Simulation summary

WB2 (R-3m) | DFT (r2SCAN) | W 5d projected DOS at the Fermi level (states/eV per W atom): 0.73 | B 2p projected DOS at the Fermi level (states/eV per B atom): 0.080
luzonite-type InGa₃P₄ (P4̄3m), P_Ga center | r²SCAN with HSE06 band edges | zero-phonon energy for electron capture at a centre of charge +2: 1.11 eV | lattice relaxation energy for electron capture by the +2 charge state: 0.30 eV | average phonon energy for electron capture in charge state +2: 33 meV | lower bound on the Huang–Rhys factor S for electron capture in charge state +2: 9.1 | classical barrier for electron capture by multiphonon emission at a center of charge +2: 0.55 eV | PL band maximum ħω_max for radiative capture of a CBM electron in charge state +2: 0.81 eV
half-Heusler HfIrBi | r²SCAN+rVV10 (remark: with spin-orbit coupling) | energy relative to the most stable decomposition products: 49 meV/atom
Rb₂(O₂)Br₂ (P3̄m1) | r²SCAN+rVV10 | magnitude of CQ(Br): 2.55 MHz | Br NQR frequency ν_NQR (highest line): 1.28 MHz | principal EFG component Vzz at the O site: 14.7 ×10²¹ V/m² | quadrupole asymmetry parameter for oxygen: 0.00 | magnitude of CQ(O): 9.08 MHz | O NQR frequency ν_NQR (highest line): 2.72 MHz